| Crystal | Space group | Case | Functional | Median phonon MFP for thermal transport [nm] | Thermal-conductivity-weighted median phonon group velocity [km/s] | Median τ of heat-carrying phonons [ps] |
|---|---|---|---|---|---|---|
| Ca2BN2Cl | No. 62 | at a temperature of 600 K | DFT (r2SCAN) | 6.6 | 2.8 | 2.6 |
| YCuZnAs2 | No. 156 | at a temperature of 300 K | DFT (r2SCAN) | 30 | 2.5 | 11 |
| V4Co5Sb5 | No. 82 | at a temperature of 600 K | DFT (r2SCAN) | 55 | 2.9 | 16 |
| LiNbO2 (lithium niobite) | No. 160 | at a temperature of 300 K | DFT (r2SCAN) | 29 | 5.1 | 5.2 |
| Hf(SeO3)2 (hafnium(IV) selenite) | No. 146 | at a temperature of 300 K | r²SCAN+rVV10 | 16 | 2.3 | 7.7 |
| ordered CdSe0.2S0.8 | No. 160 | at a temperature of 300 K | r²SCAN+rVV10 | 86 | 1.8 | 45 |
| CaSi2O5 | P-1 | at 300 K | DFT (r2SCAN) | 38 | 4.7 | 6.9 |
| Sr2YFeO5 | No. 36 | at a temperature of 300 K | r²SCAN+U | 18 | 2.6 | 6.5 |